At the DFT-r2SCAN level, Ir$_2$Mg$_2$Nb in Cmmm shows a real part ε$_1$ of the complex permittivity for 633 nm light of 2.8 and an ε$_2$ at 633 nm of 26.
At the r²SCAN+rVV10 level, Cl$_7$INb$_3$ in P3m1 shows a size of the I NMR quadrupolar coupling C$_Q$ of 294 MHz and a max. NQR freq. (I) of 88.2 MHz.
At the r²SCAN+SOC level, electrons in SbScSe$_3$ in P2$_1$/m (remark: The undoped crystal's own electrons and holes change the coefficient by 10 μV/K or more up to 10¹⁹ per cm³ at 900 K, and the second set's often at heavier doping and lower temperature too. Those values hang on the gap, and on giving electrons and holes the same relaxation time. r2SCAN usually makes a gap too narrow. HSE06 gives these bands a gap of 1.08 eV) shows a maximum power factor divided by relaxation time at room temperature of 6.3 ×10¹⁰ W/(m K² s), a maximum power factor divided by relaxation time at 600 K of 13 ×10¹⁰ W/(m K² s) and a maximum power factor divided by relaxation time at 900 K of 20 ×10¹⁰ W/(m K² s).
At the r²SCAN+rVV10 level, cesium bromodiiodide in Pnma (for T = 300 K) shows a phonon thermal conductivity along the a axis of 0.35 W/(m K), a lattice thermal conductivity along [010] of 0.32 W/(m K) and a lattice thermal conductivity κ$_l$ in the c direction of 0.33 W/(m K).
According to DFT-r2SCAN, a (101) slab of FePd$_3$Pt$_4$ in I4/mmm (top layer half a plane of Fe, then Pt) has a mean of the two principal surface stresses (tension positive) of 2.0 N/m.
At the DFT-r2SCAN level, O$_4$ScSe in Pc shows a formation energy from the elements of -1.97 eV/atom.
According to DFT-HSE06, Al$_2$Mg$_3$O$_6$ in R3m has a calculated band gap E$_g$ of 5.42 eV.
According to RPA, on RPBE's structures, a (100) slab of aurostibite (gold diantimonide) has a CO adsorption energy E$_{ads}$ calculated within the random-phase approximation (RPA) of -0.04 eV.
At the DFT-r2SCAN level, GaPd$_2$Y$_5$ in I4/mcm shows a magnetic moment per atom of 0.09 Bohr magnetons per atom.
According to DFT-r2SCAN, cristobalite-type BAsO4 in I-4 has a mean linear expansion coefficient α at 100 K of 1.3 10⁻⁶/K, a mean linear expansion coefficient α at 200 K of 3.5 10⁻⁶/K, a mean linear expansion coefficient α at room temperature of 5.2 10⁻⁶/K, a mean linear expansion coefficient α at 400 K of 6.3 10⁻⁶/K, a mean linear expansion coefficient α at 500 K of 7.0 10⁻⁶/K and a mean linear expansion coefficient α at 700 K of 7.8 10⁻⁶/K.
According to DFT-r2SCAN, InMgRh$_4$Sc$_2$ in P4/mmm has a plasma frequency of 4.32 eV, an rms electron group velocity at E$_F$ of 6.02 ×10⁵ m/s, an interconnect figure of merit ρλ of 16.8 ×10⁻¹⁶ Ω m², a minimum plasma frequency of 4.31 eV, a maximum plasma frequency of 4.35 eV and a resistivity–mean free path product along the best axis of 16.6 ×10⁻¹⁶ Ω m².
At the r²SCAN with HSE06 band edges level, Nb on Ti's site in Cu2TiTe3 in C2/m (remark: further charges may be stable) shows a no. of unpaired electrons for defect charge +1 of 0.00 and a no. of unpaired electrons for defect charge 0 of 1.